## gallium aluminum oxide GaAlO3 in R32, #155, Al vacancy, in the growth that favours it most
r2SCAN with HSE06 band edges results
formation energy with Fermi level at valence band top (charge +2): 3.79 eV
formation energy with Fermi level at valence band top (charge +1): 4.94 eV
formation energy with Fermi level at valence band top (charge -2): 9.39 eV
formation energy with Fermi level at valence band top (charge -3): 12.09 eV

## ordered Fe5Sn0.5Ge0.5 in C2/m, #12, on the lattice of Fe10SnPb
PBEsol results
density of states within about 0.4 eV of the Fermi level: 0.905 states/eV per atom
spin polarisation near the Fermi level: -14.22 %
largest spin moment on one atom: 2.481 μB

## LiZnSbO4 in I-4, #82
r2SCAN results
density: 4.436 g/cm³
mean distance to the nearest neighbour: 1.913 Å
lattice constant a: 4.606 Å
lattice constant c: 9.106 Å
mean distance from the Sb site to its 4 nearest neighbours: 1.891 Å

## barium lanthanum ruthenium oxide Ba2LaRuO6 in R-3, #148, Y-for-Ba substitution, 1 in 6
PBEsol results
remark: not the ground state
substitution energy: -1.2 eV

## lithium rhodium oxide LiRhO2 in I41/amd, #141
r2SCAN results
formation energy: -1.3 eV/atom

## RuFeO3 in R3c
r2SCAN results
density of states within about 0.2 eV of the Fermi level: 0.443 states/eV per atom
spin polarisation near the Fermi level: 88.86 %
largest spin moment on one atom: 3.789 μB

## cesium silver chloride Cs3Ag2Cl in P4/mmm, #123
rev-vdW-DF2 results
bulk modulus: 11 GPa

## LN-type ZnSnO3
r2SCAN results
strongest infrared line: 415 cm-1
strongest infrared line's intensity: 1346 km/mol
total infrared intensity: 3430 km/mol
highest polar longitudinal frequency: 705 cm-1

## cesium thallium scandium fluoride CsTl2ScF6 in P21/c, #14
r2SCAN results
electrons per atom (filled shells, Sc 3d): 1.0
band centre from the valence band top (filled shells, Sc 3d): -3.07 eV
electrons per atom (filled shells, F 2p): 5.6
band centre from the valence band top (filled shells, F 2p): -2.39 eV

## LaNi2Zn10 in Fmmm
r2SCAN results
states at the Fermi level per eV per atom of its element (La 5d): 1.14
states at the Fermi level per eV per atom of its element (La 4f): 0.084
states at the Fermi level per eV per atom of its element (Ni 3d): 0.64
states at the Fermi level per eV per atom of its element (Zn 3d): 0.009

## Sr2ScCrAsO3 in P4/nmm, #129
r2SCAN results
shear modulus: 49.9 GPa
Young's modulus: 126 GPa
Poisson ratio: 0.26
density: 4.92 g/cm³
hydrostatic bulk modulus: 87.6 GPa
universal anisotropy index: 0.34

## LaMgZn17 in R3m
r2SCAN results
volume: 16 Å³/atom

## manganese aluminum phosphide Mn6AlP4 in P-6m2, #187
r2SCAN results
mean Bader charge (Mn): 0.59 e
mean Bader charge (Al): 1.72 e
mean Bader charge (P): -1.32 e

## Ag3GeS4 in I-42m, #121
r2SCAN results
permittivity at 633 nm (ε1): 3.7
permittivity at 633 nm (ε2): 0.70

## chalcopyrite AgInS2 in I-42d
r2SCAN results
Frohlich coupling (hole): 0.76
Frohlich coupling (electron): 0.36

## ytterbium manganese cobalt germanide YbMnCoGe2 in I-4m2, #119
r2SCAN results
sizes of spin moments (with spin-orbit coupling, Mn): 3.29 μB
sizes of spin moments (with spin-orbit coupling, Co): 0.93 μB
net spin moment (with spin-orbit coupling): 2.41 μB per formula unit